Simulation summary

| Formula | Space group | Functional | Result |
|---|---|---|---|
| Ag1 Al4 Ga1 | R-3m, #166 | revTPSS | conventional cell volume (hexagonal axes) 294.8 Å³; number of atoms in the cell 18; volume per atom 16.38 Å³ |
| Ag1 Hg2 Sc1 Se4 | I-42m, #121 | hybrid DFT (HSE06) | conventional cell volume (Z = 2) 458.8 Å³; volume per atom 28.68 Å³ |
| CaHf2Ge2H | P-4m2 | DFT (PBE) | conventional cell volume (6 atoms) 122.3 Å³ |
| In2 Se1 Sn1 | I-42d, #122 | PET-OMat-S+D3(BJ) (machine-learned potential) | conventional cell volume 530.3 Å³; number of atoms in the cell 16; volume per atom 33.15 Å³ |
| Ru3 Sc2 Ta1 | P4/mmm, #123 | PET-MAD-S 1.6 (machine-learned potential) | conventional cell volume 97.46 Å³; number of formula units Z 1 |
| SnO2 (tin dioxide) | Pbca, #61 | DFT (r2SCAN) | conventional cell volume (Z = 8) 303.6 Å³ |
| cubic perovskite rubidium magnesium fluoride | - | DFT (r2SCAN) | conventional cell volume 66.90 Å³; number of atoms in the cell 5 |
| β-MgPd3 | - | DFT (r2SCAN) | conventional cell volume (4 atoms) 60.76 Å³ |